## Bi2GeTe4 in R-3m
r²SCAN+rVV10 results
density: 7.31 g/cm³
energy above competing phases: 22 meV/atom
cohesive energy: 2.93 eV/atom
experimental value: density = 7.512 g/cm³ (trigonal, X-ray density)

## ordered CuTe0.2S0.8 in R-3m, rhombohedral
r²SCAN+rVV10 results
density: 5.33 g/cm³
energy above competing phases: 18 meV/atom
cohesive energy: 3.78 eV/atom
states at Fermi level: 0.52 per eV per atom

## SrRuAs in P4/nmm, tetragonal
rVV10 results
density: 5.736 g/cm³
mean distance to the nearest neighbour: 2.747 Å
lattice constant a: 4.216 Å
lattice constant c: 8.587 Å
mean distance from the Sr site to its 8 nearest neighbours: 3.318 Å

## SrLa8Ir4 in C2/m, monoclinic
r2SCAN results
density: 7.00 g/cm³
energy above competing phases: 5 meV/atom
cohesive energy: 5.38 eV/atom
states at Fermi level: 0.81 per eV per atom

## LaMo6Se8 in R-3, rhombohedral
r2SCAN results
density: 7.00 g/cm³

## Ti16B in P-3m1, no spin
r2SCAN results
density: 4.49 g/cm³
cohesive energy: 4.78 eV/atom
states at Fermi level: 0.618 per eV per atom

## AgRh5Se8 in F-43m, cubic
r2SCAN results
density: 7.28 g/cm³

## Mg3MoN4 in Pmn2_1, orthorhombic
r2SCAN results
density: 3.65 g/cm³
energy above competing phases: -82 meV/atom
cohesive energy: 4.74 eV/atom

## BaSrCoWO6 in R3m, rhombohedral
r²SCAN+U results
density: 7.21 g/cm³

## Ca3GaO in Pm-3m, cubic
r2SCAN results
density: 3.124 g/cm³
mean distance to the nearest neighbour: 2.590 Å
lattice constant a: 4.784 Å
mean distance from the Ga site to its 12 nearest neighbours: 3.383 Å

## MnSeSN3Cl2 in P-1, triclinic
r²SCAN+rVV10 results
density: 3.117 g/cm³
mean distance to the nearest neighbour: 1.803 Å
lattice constant a: 5.623 Å
lattice constant b: 7.072 Å
lattice constant c: 7.872 Å
mean distance from the Mn site to its 2 nearest neighbours: 1.827 Å

## CuScSiS4 in I-4, tetragonal
r2SCAN results
density: 2.85 g/cm³
energy above competing phases: 101 meV/atom
cohesive energy: 4.57 eV/atom

## VRh3Bi12 in R-3, rhombohedral
r²SCAN+rVV10 results
density: 10.39 g/cm³
energy above competing phases: 74 meV/atom
cohesive energy: 3.38 eV/atom
states at Fermi level: 0.50 per eV per atom

## Be2AlGe2N5 in P2_1, monoclinic
r2SCAN results
density: 4.57 g/cm³
energy above competing phases: 12 meV/atom
cohesive energy: 5.21 eV/atom

## CaTc2Ge2 in Imma, orthorhombic
r2SCAN results
density: 6.73 g/cm³
energy above competing phases: 21 meV/atom
cohesive energy: 4.85 eV/atom
states at Fermi level: 0.43 per eV per atom

## VMnFeGa in F-43m, cubic
r2SCAN results
density: 7.22 g/cm³